First-principles data

At the r2SCAN with HSE06 band edges level, titanium incorporated on the tantalum sublattice in Sr2InTaO6 [I4/m] (remark: further charges may be stable; The perfect crystal gains by a distortion that a defect or a carrier set off in another calculation, so it is probably unstable at 0 K, and these numbers are for the undistorted form) shows a trap level Et − Ev (-1/0) of 1.19 eV, a trap depth Ec − Et (-1/0) of 4.71 eV, a trap level Et − Ev (-2/-1) of 5.42 eV and a trap depth Ec − Et (-2/-1) of 0.48 eV.
At the DD-RSH-CAM level, hydrogen in an interstitial position in K2SrP4O12 [I-4] shows a trap level Et − Ev (-1/+1) of 6.61 eV and a trap depth Ec − Et (-1/+1) of 4.10 eV.
According to r2SCAN+rVV10 with HSE06 band edges, chromium incorporated on the strontium sublattice in rock-salt SrS has a trap level Et − Ev (0/+1) of 1.67 eV, a trap depth Ec − Et (0/+1) of 1.78 eV, a trap level Et − Ev (-1/0) of 2.77 eV and a trap depth Ec − Et (-1/0) of 0.68 eV.
At the HSE level, hydrogen in an interstitial position in ordered Cd0.2Zn0.8S [P3m1] shows a trap level Et − Ev (-1/+1) of 1.71 eV and a trap depth Ec − Et (-1/+1) of 0.85 eV.